DFT results

| compound | symmetry | system | theory | result |
|---|---|---|---|---|
| Hf2SiO | P6_3/mmc | +0.5% biaxial strain parallel to (0001) | PET-OMat-S (machine-learned potential) | frequency of the lowest Γ-point optical mode (negative values denote imaginary frequencies) 56.14 cm-1 |
| Hf-Pt compound HfPt2 | Cmcm | - | DFT (r2SCAN) | second-order elastic constant C44 14.0 GPa; second-order elastic constant C55 74.2 GPa; second-order elastic constant C66 69.2 GPa |
| gadolinium copper oxide Gd3CuO6 | P-1 | gap: HSE06, wavelength: 589, thickness: 30 | r2SCAN+U | computed Kane parameter E_p for the transition across the lowest direct bandgap 0.01 eV |
| scandium platinum sulfide Sc6Pt2S | P2_1/c | - | DFT (r2SCAN) | mean Bader charge on scandium atoms 1.30 e; mean Bader charge on platinum atoms -3.05 e; mean Bader charge on sulfur atoms -1.70 e |
| ZnP2S6 | C2/c | temp. 300 K | DFT (r2SCAN) | phonon frequency at which cumulative κ_lat reaches 50% of the total 39 cm-1; phonon frequency at which cumulative κ_lat reaches 90% of the total 121 cm-1 |
| lanthanum yttrium iron germanide LaYFe2Ge4 | Pm | - | DFT (r2SCAN) | ⟨V_Bader⟩(La) 21.9 Å^3; ⟨V_Bader⟩(Y) 16.6 Å^3; ⟨V_Bader⟩(Fe) 14.0 Å^3; ⟨V_Bader⟩(Ge) 21.8 Å^3 |
| SrMgSbI | R-3m | - | r2SCAN+rVV10 | average volume per atom 35.7 Å3/atom |
| Ba2SrCl6 | P-62m | +1.5% shear strain between [1-100] and [0001] | r2SCAN+D3(BJ)-ATM | low-frequency dielectric constant 9.2 |
| Ba2InAsTe5 | Cmc2_1 | - | r2SCAN shifted to the HSE06 gap with spin–orbit coupling | refractive index n_a at 589 nm 4.49; index of refraction for b-polarized light (589 nm) 3.37; refractive index n_c at 589 nm 3.97 |
| AlAsO4 | P3121 | - | DFT (r2SCAN) | second-order elastic constant C11 57.2 GPa; second-order elastic constant C12 17.2 GPa; second-order elastic constant C13 18.4 GPa; second-order elastic constant C33 91.2 GPa; second-order elastic constant C44 35.7 GPa; second-order elastic constant C14 5.5 GPa |
| yttrium aluminum fluoride YAlF6 | Fm-3m | - | DD-r2SCANH with spin-orbit coupling | computed band gap 13.73 eV |
| filled skutterudite CeOs4As12 | - | - | DFT (r2SCAN) | ⟨V_Bader⟩(Ce) 20.2 Å^3; ⟨V_Bader⟩(Os) 18.1 Å^3; ⟨V_Bader⟩(As) 18.4 Å^3 |
| ordered AlI0.5Br0.5 | C2/m | at the lattice parameters of Ga2IBr | r2SCAN+D3(BJ) | m_e* 0.58 m_e |
| scandium niobium tin carbide ScNbSnC | P6_3mc | - | DFT (r2SCAN) | Nb–C nearest-neighbor distance 2.21 Å; Sc–C nearest-neighbor distance 2.26 Å; Nb–Sn nearest-neighbor distance 2.99 Å |
| BaAg2PuCl8 | P-1 | - | r2SCAN+U | opposite-spin valence band edge below the VBM 0.03 eV; opposite-spin CBM relative to the overall CBM 1.15 eV |
| Ca-Pd-Ga-Al compound CaPdGa2Al4 | P4/mmm | - | DFT (r2SCAN) | mean ε2 over 800–2500 nm (interband only, no Drude term) 23 |